According to DFT-r2SCAN, Ti2Mn2RuIrSi2 [P-4m2, tetragonal] has a ΔE_hull of 103 meV/atom, an atomization energy per atom of 5.50 eV per atom, a DOS(EF) of 0.43 per eV per atom, a bare Sommerfeld coefficient of 8.08 mJ/(mol K²), a ρ_calc of 9.11 g/cc and a DFT+SOC formation energy of -0.674 eV per atom.

According to DFT-r2SCAN, Sc6Zn23Si [Fm-3m, cubic] has a ΔE_hull of 0.0 meV/atom, an atomization energy per atom of 2.43 eV per atom, a DOS(EF) of 0.31 per eV per atom, a bare Sommerfeld coefficient of 21.9 mJ/(mol K²) and a ρ_calc of 6.42 g/cc.

According to r²SCAN+rVV10, CoPtTe4 [C2/m, monoclinic] has a ΔE_hull of 9 meV/atom, an atomization energy per atom of 3.83 eV per atom, a DOS(EF) of 0.28 per eV per atom, a bare Sommerfeld coefficient of 3.90 mJ/(mol K²), a ρ_calc of 8.90 g/cc and a DFT+SOC formation energy of -0.296 eV per atom.

According to r²SCAN+rVV10, TaS4I [C2/c] has a ΔE_hull of 32 meV/atom, an atomization energy per atom of 4.29 eV per atom, a DOS(EF) of 0.08 per eV per atom, a bare Sommerfeld coefficient of 1.14 mJ/(mol K²), a ρ_calc of 4.70 g/cc and a DFT+SOC formation energy of -0.606 eV per atom.

According to DFT-r2SCAN, HfFeRhSn [F-43m] has a ΔE_hull of 76 meV/atom, an atomization energy per atom of 5.44 eV per atom, a DOS(EF) of 0.36 per eV per atom, a bare Sommerfeld coefficient of 3.36 mJ/(mol K²), a ρ_calc of 11.69 g/cc and a DFT+SOC formation energy of -0.505 eV per atom.

At the DFT-r2SCAN level, Sc2HfP3 [C2/m, monoclinic] shows a ΔE_hull of 0.0 meV/atom, an atomization energy per atom of 5.73 eV per atom, a DOS(EF) of 0.25 per eV per atom, a bare Sommerfeld coefficient of 3.54 mJ/(mol K²), a ρ_calc of 5.44 g/cc and a DFT+SOC formation energy of -1.631 eV per atom.

At the DFT-r2SCAN level, Ca2Ru2Zn15 [R-3m, rhombohedral] shows a ΔE_hull of 46 meV/atom, an atomization energy per atom of 2.23 eV per atom, a DOS(EF) of 0.37 per eV per atom, a bare Sommerfeld coefficient of 16.5 mJ/(mol K²) and a ρ_calc of 7.08 g/cc.

At the DFT-r2SCAN level, Li2CuZnF8 [Cmmm, orthorhombic] shows a ΔE_hull of 29 meV/atom, an atomization energy per atom of 3.56 eV per atom, a DOS(EF) of 0.22 per eV per atom, a bare Sommerfeld coefficient of 6.2 mJ/(mol K²) and a ρ_calc of 3.94 g/cc.

At the DFT-r2SCAN level, YPd3Zn2 [P63/mmc] shows a ΔE_hull of 14 meV/atom, an atomization energy per atom of 3.96 eV per atom, a DOS(EF) of 0.45 per eV per atom, a bare Sommerfeld coefficient of 6.42 mJ/(mol K²) and a ρ_calc of 8.84 g/cc.

According to DFT-r2SCAN, Zr4AlC2 [Cmcm] has a ΔE_hull of 62 meV/atom, an atomization energy per atom of 6.67 eV per atom, a DOS(EF) of 0.45 per eV per atom, a bare Sommerfeld coefficient of 7.49 mJ/(mol K²) and a ρ_calc of 5.89 g/cc.

At the DFT-r2SCAN level, LaIr2Sn2 [P4/nmm, tetragonal] shows a ΔE_hull of 0.0 meV/atom, an atomization energy per atom of 5.62 eV per atom, a DOS(EF) of 0.53 per eV per atom, a bare Sommerfeld coefficient of 6.20 mJ/(mol K²), a ρ_calc of 11.53 g/cc and a DFT+SOC formation energy of -0.666 eV per atom.

At the DFT-r2SCAN level, Ta7Cr6 [R-3m, rhombohedral] shows a ΔE_hull of 84 meV/atom, an atomization energy per atom of 5.82 eV per atom, a DOS(EF) of 0.84 per eV per atom, a bare Sommerfeld coefficient of 25.9 mJ/(mol K²), a ρ_calc of 13.23 g/cc and a DFT+SOC formation energy of 0.072 eV per atom.

According to r²SCAN+U+rVV10, Cs2NaNiCl6 [P-3m1, trigonal] has a ΔE_hull of 68 meV/atom, a DOS(EF) of 0.30 per eV per atom, a bare Sommerfeld coefficient of 7.0 mJ/(mol K²) and a ρ_calc of 3.42 g/cc.

At the DFT-r2SCAN level, EuPd3Al2 [P6/mmm, hexagonal] shows a ΔE_hull of 0.0 meV/atom, an atomization energy per atom of 4.49 eV per atom, a DOS(EF) of 0.43 per eV per atom, a bare Sommerfeld coefficient of 6.12 mJ/(mol K²) and a ρ_calc of 8.04 g/cc.

At the DFT-r2SCAN level, SrCu3Zn2 [Cmcm, orthorhombic] shows a ΔE_hull of 10 meV/atom, an atomization energy per atom of 2.89 eV per atom, a DOS(EF) of 0.44 per eV per atom, a bare Sommerfeld coefficient of 6.18 mJ/(mol K²) and a ρ_calc of 6.52 g/cc.

At the DFT-r2SCAN level, Nb12AuAl3 [Pmmm] shows a ΔE_hull of 23 meV/atom, an atomization energy per atom of 5.92 eV per atom, a DOS(EF) of 1.37 per eV per atom, a bare Sommerfeld coefficient of 51.7 mJ/(mol K²), a ρ_calc of 8.26 g/cc and a DFT+SOC formation energy of -0.221 eV per atom.